formula  symmetry  system  theory  remark  result
Co8Sn  I4/mmm  -  LDA  -  net magnetization 1.2 μ_B/atom
Mg(O2)F2  C2/m  -  HSE06  -  max abs(m) in O atomic spheres 0.56 μB
Ba3OsO7  P4/mbm  -  r2SCAN shifted to the HSE06 gap  -  long-wavelength refractive index 2.60; ε_inf 6.75; real refractive index (589 nm) 2.61; double refraction at long wavelengths 0.020; birefringence at 589 nm 0.139; lowest photon energy with direct absorption coefficient α_dir ≥ 1 μm⁻¹ 1.25 eV
Sc3RuCo2Ga3  P-62m  -  r2SCAN  doubtful  highest spin moment of any atom 1.042 μB
double perovskite La2ZnIrO6  -  -  r2SCAN  -  band gap pressure coefficient -6.0 meV/GPa; calculated band gap volume deformation potential 1.00 eV; calculated volume deformation potential of the minimum direct band gap 0.87 eV; volume scaling exponent of the magnetic moment 0.08; bulk modulus B 167 GPa
ScRuB2  Pnma  -  r2SCAN  -  bulk modulus B_0 217 GPa
MnZrSe3  C2/m  at 300 K  r2SCAN  -  percentage ratio of third-order to harmonic forces under classical thermal sampling 22; four-phonon share of heat-carrying phonon scattering in per cent 14; percent of lattice heat conduction due to interband phonon tunneling 20
BaAu8Bi3  P3m1  -  r2SCAN  -  5p orbital population per Ba atom (occupied states) 6.0; occupied Ba 5p band centre relative to E_F -13.65 eV; 5d orbital population per Au atom (occupied states) 9.7; occupied Au 5d band centre relative to E_F -4.42 eV; 6s orbital population per Bi atom (occupied states) 2.0; occupied Bi 6s band centre relative to E_F -10.99 eV
BaCu2F6  C2/m  -  r2SCAN+U  -  magnitude of the Cu quadrupole coupling constant 130 MHz; highest pure quadrupole resonance frequency of copper 64.8 MHz
Ti2Pd/O-terminated diamond (110) interface  -  -  r2SCAN  -  specific interface energy γ_i -4.81 J m-2
MnRh2Se4  Fd-3m  at 600 K  r2SCAN  -  lattice thermal conductivity κ_L 7.1 W m⁻¹ K⁻¹; lattice thermal conductivity κ_l in the absence of isotopic disorder 7.2 W m⁻¹ K⁻¹; lattice thermal conductivity κ_L for 100 nm grains 4.2 W m⁻¹ K⁻¹; thermal diffusivity due to phonons 3.6 mm²/s; volumetric heat capacity at constant volume 1.96 MJ/(m³ K); specific-heat-weighted anharmonic phonon linewidth in percent of frequency 0.95
Heusler Ni2ZrGa  Fm-3m  -  r2SCAN  -  absorption cross section per unit volume of a small sphere in water from 400 to 700 nm 12 μm²/μm³; absorption cross section per unit volume of a small sphere in water from 700 to 1350 nm 8.2 μm²/μm³
magnesium dicarbide (MgC2)  P42/mnm  -  r2SCAN  -  bulk modulus 79 GPa
PtGeS3  C2/m  negative charge carriers (e⁻)  r2SCAN+SOC  -  Seebeck coefficient S at T = 300 K and doping concentration 1e+18 cm⁻³ -371 μV K⁻¹; Seebeck coefficient S at T = 300 K and doping concentration 1e+19 cm⁻³ -184 μV K⁻¹; Seebeck coefficient S at T = 300 K and doping concentration 1e+20 cm⁻³ -55 μV K⁻¹; Seebeck coefficient S at T = 300 K and doping concentration 1e+21 cm⁻³ -53 μV K⁻¹
GeBi2Te4  I-4m2  -  PET-OMAD-S (machine-learned potential)  -  lowest ω_opt(Γ) (< 0 if imaginary) -86.26 cm^-1
MgV3N  Pm-3m  on the lattice of MgTi3N  PBEsol+DMFT  -  largest lasting magnetic moment of any d shell in the paramagnetic regime 1.111 μB; max. d-shell μ_inst 2.266 μB; quasiparticle mass renormalization 2.225
BiGaGe7O18  P-421m  -  r2SCAN  -  net magnetization 0.0 μ_B/atom
TbRuAsO  P4/nmm  negative charge carriers (e⁻)  r2SCAN+SOC  The undoped crystal's own electrons and holes change the coefficient by 10 μV/K or more up to 10²¹ per cm³ at 300 K, up to 10²¹ at 600 K and up to 10²¹ at 900 K, and the second set's often at heavier doping and lower temperature too. Those values, of which some even have their sign reversed, hang on the overlap, and on giving electrons and holes the same relaxation time. r2SCAN can close a real gap. In the DFT code and without spin-orbit coupling, HSE06 gives these bands no gap  Seebeck coefficient S at T = 300 K and doping concentration 1e+18 cm⁻³ 6 μV K⁻¹; Seebeck coefficient S at T = 300 K and doping concentration 1e+19 cm⁻³ 6 μV K⁻¹; Seebeck coefficient S at T = 300 K and doping concentration 1e+20 cm⁻³ 6 μV K⁻¹; Seebeck coefficient S at T = 300 K and doping concentration 1e+21 cm⁻³ 6 μV K⁻¹
SrCaZnF6  P-31c  -  HSE06  -  ε_inf 2.03; refractive index n 1.42; birefringence 0.023; sub-gap reflectivity R 0.031; clamped-ion polarisability 8.47 Å³ per formula unit
Gd3AcV4O16  C222  -  r2SCAN  -  magnetic polarization J 0.24 T
carbon dioxide (CO2)  Fm-3m  -  HSE06  doubtful: it includes the strain energy of another functional's geometry  ΔE (vs. P42/mnm phase) 4284 meV per atom
Sr2Pd2Ag3  C2/m  -  r2SCAN  -  D(E_F) 0.35 per eV per atom
stannite Ag2CdGeSe4  I-42m  -  HSE06  -  κ_L along a at 300 K (HSE06, BTE) 0.95 W m⁻¹ K⁻¹; HSE06 phonon thermal conductivity in the b direction at 300 K from Boltzmann transport theory 0.95 W m⁻¹ K⁻¹; HSE06 lattice thermal conductivity κ_lat in the c direction at 300 K from the phonon Boltzmann equation 0.86 W m⁻¹ K⁻¹; HSE06 BTE mean free path Λ_50 at 50% thermal conductivity accumulation at 300 K 34.1 nm; average isotopically pure lattice thermal conductivity at 300 K (BTE, HSE06) 0.93 W m⁻¹ K⁻¹; HSE06-BTE ratio of four-phonon to total scattering for heat-conducting modes at T = 300 K 30.1 %
CrAs2Se6  R3  +2.4% biaxial strain in the (0001) plane, other dimensions held  HSEsol  -  highest spin moment of any atom 3.000 μB
cesium hexanitrocobaltate(III) (Cs3Co(NO2)6)  Fm-3  -  r2SCAN+SOC  -  Δ_SO 0.060 eV; valence-band spin splitting Δ_v 0.00 meV; linear spin-splitting coefficient for holes 0.00 eV Å; CB spin splitting 0.00 meV; conduction band spin splitting parameter α_c 0.00 eV Å
ZrTi2O6  P1  -  derived from HSE06, and from the study of self-trapping (r2SCAN, with the carrier's self-interaction removed), with any spin-orbit correction  -  calculated band gap (including any spin-orbit correction) minus the self-trapped electron level depth 3.21 eV
Ca2O(SO4)  C2/m  -  HSE06  -  calculated energy band gap 5.0 eV
Nb4W3Mo2  P-3m1  -  HSE06  -  density of states N(E) averaged over approximately E_F ± 0.2 eV 0.458 states/eV per atom
ordered LiTa0.5Nb0.5O3  R3  at 300 K  r2SCAN  -  lattice thermal conductivity κ_L 4.9 W m⁻¹ K⁻¹; lattice thermal conductivity κ_l in the absence of isotopic disorder 4.9 W m⁻¹ K⁻¹; lattice thermal conductivity κ_L for 100 nm grains 3.8 W m⁻¹ K⁻¹; thermal diffusivity due to phonons 1.7 mm²/s; volumetric heat capacity at constant volume 2.97 MJ/(m³ K); specific-heat-weighted anharmonic phonon linewidth in percent of frequency 2.8
lead nickelate (PbNiO3)  Fd-3m  double counting: following, bands: r2scan, kelvin: 600  r2SCAN+DMFT at 600 K, paramagnetic  -  PM-state E_gap (DMFT) 0.0 eV; effective mass enhancement from dynamical mean-field theory 1.02; maximum persistent local magnetic moment along one axis in the paramagnetic state (DMFT) 0.00 μB
ordered Si0.5Ge0.5S2  Pc  2 + 2 superlattice  PBEsol  -  conduction-band effective mass 0.95 m₀
Na2CaSbH  P4/mmm  -  r2SCAN+SOC  -  valence-band spin splitting Δ_v 0.00 meV; linear spin-splitting coefficient for holes 0.00 eV Å; CB spin splitting 0.00 meV; conduction band spin splitting parameter α_c 0.00 eV Å